Simulation summary

crystal; space group; case; theory; remark; surface ionization energy [eV]
InCrO3; #62; (100)-oriented surface, t_film = 8.0 Å; DFT (r2SCAN); not the ground state; 5.26
CaH2F4; #70; (010)-oriented surface, t_film = 12.6 Å; MS-B86bl; -; 8.59
ZnMnS2; #156; (10-10)-oriented surface, terminated by ZnS over MnS, from the bulk band edges; hybrid DFT (HSE06); -; 6.75
rhenium tribromide; #166; (01-12)-oriented surface; DFT (r2SCAN); -; 6.08
Y2VO5; #15; (20-1)-oriented surface, terminated by O over O, from the bulk band edges; r2SCAN+U; -; 3.94
CaMo2O4; #227; (311)-oriented surface, terminated by O (out of 3 O) over Mo, from the bulk band edges; hybrid DFT (HSE06); -; 4.32
LiMg2RuH7; #194; (0001)-oriented surface, terminated by LiH over 3 H, from the bulk band edges; DFT (r2SCAN); -; 4.89
Cu3VTe3S; #160; (10-11)-oriented surface, terminated by half a plane of Cu over Te, from the bulk band edges; hybrid DFT (HSE06); -; 4.52